Simulation summary

## Nb9VO25 (space group I-4, #82), electrons in the conduction band
HSE06+SOC results
Seebeck coefficient at 900 K (doping 1e+18 per cm³): -680 μV/K
Seebeck coefficient at 900 K (doping 1e+19 per cm³): -482 μV/K
Seebeck coefficient at 900 K (doping 1e+20 per cm³): -285 μV/K
Seebeck coefficient at 900 K (doping 1e+21 per cm³): -111 μV/K